Within r2SCAN+rVV10, RbCuZrSe3 [P21/m] is found to have a b-axis hole effective mass of 0.37 m₀ and a m_h* along [101] of 1.3 m₀.
Within r2SCAN+U, triclinic Mn₂O₅P [#2] is found to have an effective hole mass 12° away from the [1−10] direction of 2.1 m₀, an effective hole mass 25° away from the [111] direction of 4.4 m₀ and an effective hole mass 15° away from the [10−1] direction of 18 m₀.
orthorhombic PdMgCsF₆ [#74] was studied in r2SCAN, where its b-axis hole effective mass equals 1.1 m₀, its c-axis hole effective mass equals 17 m₀ and its m*_h,a equals 41 m₀.
orthorhombic GaCaF₅ [#19] was studied in r2SCAN, where its m*_h,a equals 8.0 m₀ and its c-axis hole effective mass equals 26 m₀.
Within r2SCAN, triclinic lutetium pyrogermanate (Lu₂Ge₂O₇) [#2] is found to have a hole effective mass m_h* at 19° from [010] of 8.2 m₀, a m* of holes at 15° from the normal to (001) of 19 m₀ and an effective hole mass along a direction 8° from the a axis of 36 m₀.
Within r2SCAN+rVV10, C14H8Br2O2 [P21212] is found to have a c-axis hole effective mass of 10 m₀ and a m*_h,a of 13 m₀.
orthorhombic RhMgSr₂O₅ [#36] was studied in r2SCAN, where its m*_h,a equals 2.0 m₀, its b-axis hole effective mass equals 11 m₀ and its c-axis hole effective mass equals 17 m₀.
Within r2SCAN, tetragonal K₂SeCl₂F₄ [#139] is found to have a basal-plane hole effective mass of 3.2 m₀ and a c-axis hole effective mass of 1.8 m₀.
tetragonal ZnCa₄O₅ [#79] was studied in r2SCAN, where its basal-plane hole effective mass equals 8.4 m₀ and its c-axis hole effective mass equals 1.2 m₀.
tetragonal MgAg₂SiS₄ [#121] was studied in r2SCAN, where its basal-plane hole effective mass equals 0.97 m₀ and its c-axis hole effective mass equals 30 m₀.
trigonal RuLiKF₆ [#149] was studied in r2SCAN, where its basal-plane hole effective mass equals 39 m₀.
Within r2SCAN+U, monoclinic Fe₂NaO₃ [#11] is found to have a b-axis hole effective mass of 3.9 m₀ and a m*_h,a of 6.3 m₀.
Within r2SCAN+rVV10, trigonal UHgLiCl₆ [#149] is found to have a basal-plane hole effective mass of 10 m₀ and a c-axis hole effective mass of 9.9 m₀.
Within r2SCAN, Na5AgGe2S7 [C2/c] is found to have a m_h* along [101] of 1.7 m₀, a b-axis hole effective mass of 5.5 m₀ and an effective hole mass along a direction 23° from the a axis of 9.3 m₀.
triclinic Cu₄O₉As₂ was studied in r2SCAN, where its effective hole mass 9° away from the [101] direction equals 7.9 m₀ and its effective hole mass 15° away from the [11−1] direction equals 18 m₀.
Within r2SCAN+U, TlSr2MnO5 [P4/mmm] is found to have a basal-plane hole effective mass of 1.8 m₀ and a c-axis hole effective mass of 13 m₀.